Calculated properties

Calculations on a Ga_Mn center (site 4 of 4) in manganese [I-43m, no. 217] (sublattice concentration 1/29) with MACE-MPA-0 (machine-learned potential) yield a substitutional energy of -0.05 eV.
Calculations on La5InGa2 [I4/mcm, no. 140] with r2SCAN yield a Drude plasma frequency of 1.63 eV, a root mean square (RMS) electron velocity on the Fermi surface of 1.80 ×10⁵ m/s, a figure of merit ρ0λ of 37.5 ×10⁻¹⁶ Ω m², a minimum plasma frequency of 1.21 eV, a maximum Drude plasma frequency of 1.80 eV and a product of bulk resistivity and mean free path (ρ0λ) along the optimal axis of 32.0 ×10⁻¹⁶ Ω m².